DFT-PBE predicts that RbEu2O(BO3) in C2/c has a total spin moment of 14.0 μB/formula unit. r2SCAN+rVV10 gives CsBaBr3 in Pnma a net moment per formula unit of 0.00 μB. DFT-PBE gives La2Mn2N3Cl3 in P-6m2 (remark: another spin order may be lower) a total spin moment of 7.35 μB per formula unit. vdW-DF-cx gives PbTaS2 in P63/mmc a net moment of 0.00 μB/formula unit. r2SCAN+rVV10 gives Nb2Co3Ni3 in C222 (remark: another spin order may be lower) a magnetic moment of 2.81 μB/formula unit. r2SCAN+rVV10 predicts that VCo6Ge6 in P6/mmm (remark: another spin order may be lower) has a total magnetic moment per formula unit of 8.36 μB. hybrid DFT (HSE06) predicts that carborundum in Pnma has a total magnetic moment of 0.00 μB/formula unit. DFT (r2SCAN) predicts that In6Se7 in P21/m has a magnetic moment per formula unit of 0.00 μB. BLYP+D3(BJ) gives CuGe2O5 in P-1 (remark: another spin order may be lower) a net magnetic moment of 1.00 μB per formula unit. r2SCAN+rVV10 gives PSN in R3m a magnetic moment per formula unit of 0.00 μB. HSE06+D3 gives potassium hydride in Fm-3m a total magnetic moment of 0.00 μB/formula unit. DFT (r2SCAN) gives Mg7Nb2O6N3 in P-3m1 a net magnetisation per formula unit of 0.00 μ_B.